Computed values

| Formula | Symmetry | Method | Result |
|---|---|---|---|
| monoclinic Cu₂SiS₃ | - | r²SCAN | calculated Kane energy at the minimum direct band gap 1.17 eV |
| orthorhombic CaTi₂O₄ | No. 63 | r2SCAN+U | calculated Kane energy at the minimum direct band gap 0.00 eV; calculated absorption onset relative to the band gap 0.25 eV; birefringence at a wavelength of 589 nm 0.044; real refractive index (589 nm) 2.37 |